Compound & Symmetry & System & Theory & Film thickness required to reach an optical density of 3 at 193 nm [nm] & Index of refraction of the film at 193 nm & Optical constant k of the film at 193 nm \\
\hline
Sc$_4$Ag$_3$Zn & P4/mmm & gap: HSE06 & r²SCAN, with independent particles & 45 & 1.89 & 2.35 \\